DFT results

Formula & Space group & Functional & Result \\
\hline
Ti3ZnN & Pm-3m, No. 221 & revTPSS & unit cell volume 67.81 Å³; number of formula units Z 1; volume per atom 13.56 Å³ \\
Sc2TiO & Cmmm, No. 65 & r²SCAN+rVV10 & unit cell volume 127.7 Å³; number of atoms in the cell 8; volume per atom 15.97 Å³ \\